Hf3FeAl3Ge2 (P-62m) by r2SCAN meta-GGA → per-atom electron population of the occupied Ge(4s) states 1.2, germanium 4s band centre (filled states only, Fermi level at zero) -10.08 eV, per-atom electron population of the occupied Ge(4p) states 3.1, germanium 4p band centre (filled states only, Fermi level at zero) -4.12 eV
Ca2ThSi8O20 (I422) by r2SCAN meta-GGA → cV(298 K) 0.581 J/(g K)
Rb6H4S (Cmcm) by r2SCAN+rVV10 → density-of-states mass of conduction electrons 1.9 m_e, effective conduction band density of states (300 K) 6.4e+19 per cm³, splitting between the lowest and second-lowest conduction bands 0.00 eV, hole effective mass 3.5 m_e, hole density-of-states effective mass 8.2 m_e, effective density of states for holes at room temperature 5.8e+20 per cm³
RuBiSb (P21/c) by r2SCAN meta-GGA → energy above the convex hull 42 meV/atom, cohesive energy 3.81 eV atom⁻¹, density ρ 10.5 g/cc, ΔHf (incl. SOC) -0.069 eV atom⁻¹
Ag3PuCl2F6 (P-1) by r2SCAN meta-GGA → mean atomic volume 18.4 Å³ per atom
BaPd2S4 (P21/m), point defect Br_S, 2e site at (0.8, 0.25, 0.51), most favorable growth conditions for the defect by r2SCAN with HSE06 band edges → formation energy for EF in the middle of the band gap 1.21 eV
GeAsP (C2) by r2SCAN and r2SCAN+rVV10 → refractive index n for polarisation along θ = 88° from z, φ = 0° from x 2.834, n (E ∥ b) 3.012, refractive index n for polarisation along θ = 2° from z, φ = 180° from x 3.059
Mg3Hg2STe4 (R3m) by DFT (PBEsol) → elastic modulus C13 27.00 GPa, elastic modulus C33 64.40 GPa, elastic modulus C44 10.45 GPa, Poisson's ratio (Voigt–Reuss–Hill average) 0.355, polycrystalline longitudinal sound velocity 3.277 km s⁻¹, polycrystalline transverse sound velocity 1.555 km s⁻¹